First-principles data

With r2SCAN+rVV10, we obtain for La3RhTe2 in I4/mmm a states at the Fermi level per eV per atom of its element (La 5d) of 0.98, a states at the Fermi level per eV per atom of its element (La 4f) of 0.076, a states at the Fermi level per eV per atom of its element (Rh 4d) of 0.28, a states at the Fermi level per eV per atom of its element (Te 5s) of 0.002 and a states at the Fermi level per eV per atom of its element (Te 5p) of 0.044.